[r²SCAN] Zn₉Ga₂Al (P4/mmm): conventional cell volume = 179.9 Å³, number of atoms in the cell = 12
[r²SCAN] C15 PuNi₂: conventional cell volume (Z = 8) = 356.4 Å³